Task: estimate the r2SCAN+rVV10 result for ZnIn2SnSb4 in I-42m, no. 121.
Answer: ρ 5.69 g/cm^3, decomposition energy (negative if stable) 5 meV atom⁻¹ and atomization energy per atom 2.84 eV per atom

Q: What does r2SCAN give for LuCu in Cmcm, no. 63?
A: The ρ is 10.03 g/cm^3, the atomization energy per atom is 4.37 eV per atom and the DOS(E_F) is 0.728 per eV per atom.

Q: What does r2SCAN give for Pt4Ag2SeS5 in Cm?
A: The ρ is 8.954 g/cm^3, the average nearest-neighbor distance is 2.427 Å, the a-axis length is 12.44 Å, the unit-cell parameter b is 7.109 Å, the unit-cell edge length c is 5.181 Å and the lattice parameter β (conventional cell) is 90.12 degrees.

Q: What does r2SCAN give for Ta2W3 in P4/nmm (no spin)?
A: The ρ is 18.25 g/cm^3, the atomization energy per atom is 8.05 eV per atom and the DOS(E_F) is 0.521 per eV per atom.